We ran r2SCAN+rVV10 with HSE06 band edges on a H interstitial (H_i) in cesium hexachlorogermanate (Cs2GeCl6) (Fm-3m) and found that its unpaired electrons (charge +1) is 0.00, its unpaired electrons (charge 0) is 1 and its unpaired electrons (charge -1) is 0.00.
We ran r2SCAN+rVV10 on Ti(H2PO4)(PO4) (P21/c) and found that its isochoric specific heat at 298 K is 0.787 J/(g K).
When C8H3F2MnO5 (P21/c) is calculated with r2SCAN+rVV10, the mean Bader charge (Mn) is 1.10 e, the mean Bader charge (H) is 0.07 e, the mean Bader charge (C) is 0.75 e, the mean Bader charge (O) is -1.18 e and the mean Bader charge (F) is -0.68 e.
When Fe2WAl (P4/mmm) is calculated with DFT (r2SCAN), the mean Bader charge (Fe) is -0.79 e, the mean Bader charge (W) is 0.19 e and the mean Bader charge (Al) is 1.38 e.